Computed values

With r2SCAN meta-GGA, we obtain for orthorhombic GdScS3 (space group Pnma, No. 62) a hole mass (along b) of 0.29 m_e, a hole mass (along c) of 1.3 m_e and a hole mass (along a) of 1.8 m_e.

With r2SCAN meta-GGA, we obtain for orthorhombic Li4Ba2SrP4 (space group Immm, No. 71) a hole mass (along b) of 0.30 m_e, a hole mass (along a) of 0.40 m_e and a hole mass (along c) of 4.2 m_e.

Calculations on tetragonal Cs3Sn2Br7 (space group I4/mmm, No. 139) with r2SCAN+rVV10 yield a hole mass (in the ab plane) of 0.10 m_e.

Calculations on Sr3CrO5 (space group I4/mcm) with r2SCAN+U yield a hole mass (in the ab plane) of 22 m_e and a hole mass (along c) of 39 m_e.

With r2SCAN meta-GGA, we obtain for rhombohedral Ca3SF3 (space group R-3, No. 148) a hole mass (in the ab plane) of 4.4 m_e and a hole mass (along c) of 13 m_e.

Calculations on monoclinic C3H8NO5P (space group P21/c, No. 14) with r2SCAN+rVV10 yield a hole mass (at 3° from the normal to the bc plane) of 6.8 m_e, a hole mass (at 3° from c) of 30 m_e and a hole mass (along b) of 44 m_e.

Calculations on monoclinic Rb2(PF6)Cl (space group C2/m, No. 12) with r2SCAN meta-GGA yield a hole mass (at 2° from a) of 30 m_e and a hole mass (along b) of 38 m_e.

Calculations on rhombohedral K8H3Br4Cl (space group R-3m, No. 166) with r2SCAN+rVV10 yield a hole mass (in the ab plane) of 22 m_e.